At the r2SCAN meta-GGA level, BaGe₂Sn₃ in P6/mmm shows a volume of 28.4 Å³/atom.
According to WC, TaRhPt₂ in P4/mmm has a density of states within about 0.2 eV of the Fermi level of 0.275 states/eV per atom and a mean Fermi velocity of 3.493 10⁵ m/s.
According to r2SCAN meta-GGA, Pr₆Fe₁₃Ag in I4/mcm has a formation energy of 0.01 eV/atom.
At the DFT (PBEsol) level, IrPtAl₂ in P4/mmm shows a bulk modulus of 226 GPa.